DFT results

When the KF(100)/Cu₃TaS₄(100) interface is calculated with r2SCAN+rVV10, the smallest cross-interface atomic separation is 1.87 Å. When the Bi₂Ru₂O₇(111)/HfS₂(0001) interface is calculated with r2SCAN+rVV10, the smallest cross-interface atomic separation is 2.66 Å and the potential step due to the interface dipole is -1.49 eV. When Fd-3m MgAl2O4(100) on I-4 ZnAl2Se4(100) is calculated with r2SCAN+rVV10, the smallest cross-interface atomic separation is 1.77 Å. When Fm-3m Al(111) on Pnna BiNbO4(010) is calculated with r2SCAN+rVV10, the smallest cross-interface atomic separation is 1.75 Å and the potential step due to the interface dipole is 0.842 eV. We ran r2SCAN+rVV10 on P63/mmc Re(0001) on R-3m RbHoSe2(0001) and found that its smallest cross-interface atomic separation is 3.48 Å and its potential step due to the interface dipole is 3.24 eV. We ran r2SCAN+rVV10 on the TaB₂(10-11)/WSe₂(0001) interface and found that its smallest cross-interface atomic separation is 2.87 Å and its potential step due to the interface dipole is 0.33 eV. We ran r2SCAN+rVV10 on the NdMg₂(111)/As₂Te₃(100) interface and found that its smallest cross-interface atomic separation is 2.50 Å and its potential step due to the interface dipole is -0.41 eV. We ran r2SCAN+rVV10 on the ZnTe(100)/Ba₂BiSbO₆(01-12) interface, fit 3 and found that its smallest cross-interface atomic separation is 1.89 Å.